Calculated properties

formula	symmetry	case	functional	remark	result	observed
Hf4GaSnN2	P-6m2, #187	-	r2SCAN meta-GGA	-	field gradient Vzz (Ga) -14.6 ×10²¹ V/m²; field gradient's asymmetry (Ga) 0.00; quadrupole coupling size (Ga) 60.5 MHz; highest NQR line (Ga) 30.3 MHz; field gradient Vzz (Sn) -23.6 ×10²¹ V/m²; field gradient's asymmetry (Sn) 0.00	-
Mg2Rh3Si	Cmmm, #65	-	r2SCAN meta-GGA	-	volume 13.8 Å³ per atom	-
NdBi2O4Cl	P4/mmm, #123	temp. 600 K	r2SCAN meta-GGA	-	median speed (heat carriers along the best direction) 1.9 km/s; median lifetime (heat carriers along the best direction) 4.7 ps	-
Na2LiRuF6	P21/c	-	HSE06 hybrid DFT	-	calculated least direct gap 2.76 eV	-
scandium orthotantalate	Pnc2, #30	electron carriers	r²SCAN+SOC	-	highest power factor over relaxation time (300 K) 8.5 ×10¹⁰ W/(m K² s); highest power factor over relaxation time (600 K) 24 ×10¹⁰ W/(m K² s); highest power factor over relaxation time (900 K) 34 ×10¹⁰ W/(m K² s)	-
BaIn2UBr8	P2/m, #10	-	r²SCAN+U	-	hole mass (along [10−1]) 1.5 m_e; hole mass (at 7° from [101]) 3.5 m_e; hole mass (along b) 10 m_e	-
CaAuGaAl	Cmc21, #36	-	r2SCAN meta-GGA	-	unscreened plasma energy of free electrons 4.60 eV; least unscreened plasma energy over polarisations 4.17 eV; lowest plasmon 13.19 eV; plasmonic quality −ε1/ε2 at 633 nm 0.06; sunlight absorbed by an opaque piece 42 %; daylight through a 10 nm film 22 %	-
InCu4Sn	F-43m, #216	-	DFT (PBEsol)	-	lowest optical phonon at the zone centre (negative if imaginary) 56.46 cm⁻¹; electron-phonon coupling constant λ 0.274; electrons' mean free path at 300 K 15.96 nm	-
AuSbTe2	Cmmm, #65	-	PET-MAD-S 1.6 (machine-learned potential)	-	formation energy 0.00 eV per atom	-
Ag2CdSiSe2S2	C2, #5	H at an interstitial site	HSE06 hybrid DFT	-	transition level above valence band (+1/-1) 1.35 eV; transition level below conduction band (+1/-1) 0.37 eV	-
B2 TiCo	Pm-3m	(111) surface, ending in Co over Ti	r2SCAN meta-GGA	-	work function 4.34 eV	-
InSbSe2	R-3m, #166	-	r2SCAN meta-GGA	-	volume 27.2 Å³ per atom	-
Na2Y2HfS6	C2/m, #12	-	r2SCAN meta-GGA	-	distance to the next valence band 0.00 eV	-
magnesium aluminum boride	Imma, #74	-	r2SCAN meta-GGA	-	reflectance (450 nm) 28 %; reflectance (550 nm) 22 %; reflectance (633 nm) 21 %; reflectance (650 nm) 21 %	-
(2 0 1)-oriented HfCoSi surface	Pnma, #62	-	r2SCAN meta-GGA	-	work function 4.05 eV	-
L12 TiZn3	Pm-3m, #221	-	DFT (PBEsol)	-	density 7.113 g/cm³; mean distance to the nearest neighbour 2.721 Å; lattice constant a 3.848 Å; mean distance from the Ti site to its 12 nearest neighbours 2.721 Å	a = 3.958 Å (L1_2 (AuCu3 type))
Ag2SnCl6	P-31m	-	r²SCAN+rVV10	-	volume 23.6 Å³ per atom	-
(1 0 3)-oriented Er2RuIr surface	P4/mmm, #123	-	r2SCAN meta-GGA	-	surface energy 1.94 J/m²	-
NaScTe2	R-3m, #166	-	HSE06+BSE	-	binding energy of the lowest direct exciton 0.247 eV	-
ScV2Ga4	I4/mmm, #139	8 GPa	DFT-LDA	-	density of states within about 0.2 eV of the Fermi level 0.518 states/eV per atom	-
K2ZnSb(SH)S3	P-1, #2	electron carriers	HSE06+SOC	-	highest power factor over relaxation time (300 K) 9.8 ×10¹⁰ W/(m K² s); highest power factor over relaxation time (600 K) 15 ×10¹⁰ W/(m K² s); highest power factor over relaxation time (900 K) 18 ×10¹⁰ W/(m K² s)	-
cubic Laves phase TaCo2	-	vanadium dissolved at low concentration	r2SCAN meta-GGA	it replaces Ta	heat of solution at saturation 0.03 eV; change of volume -3.1 Å³ per solute atom; solute moment 1.6 μB	-
WMo4	I4/m	-	r2SCAN meta-GGA	-	mean Bader basin volume (W) 16.8 Å³; mean Bader basin volume (Mo) 15.4 Å³	-
Ir4Bi4TeSe3	R3	-	HSE06 hybrid DFT	-	lowest optical phonon at the zone centre (negative if imaginary) 81.95 cm⁻¹	-